DFT results

Task: estimate the r2SCAN result for MgBeS2 in Cm (remark: signs depend on the cell's orientation).
Answer: ions' part of the Pockels coefficient (r42) -0.94 pm/V, ions' part of the Pockels coefficient (r23) -0.73 pm/V, ions' part of the Pockels coefficient (r11) 0.78 pm/V, ions' part of the Pockels coefficient (r62) -0.39 pm/V, ions' part of the Pockels coefficient (r53) -0.47 pm/V and ions' part of the Pockels coefficient (r33) 0.09 pm/V

Q: What does r²SCAN and r²SCAN+rVV10 give for Cu2Ga2Te3S in C2 (remark: signs depend on the cell's orientation)?
A: The ions' part of the Pockels coefficient (r43) is -0.47 pm/V, the ions' part of the Pockels coefficient (r63) is -0.54 pm/V, the ions' part of the Pockels coefficient (r32) is -0.17 pm/V, the ions' part of the Pockels coefficient (r41) is -0.32 pm/V, the ions' part of the Pockels coefficient (r52) is -0.27 pm/V and the ions' part of the Pockels coefficient (r12) is 0.48 pm/V.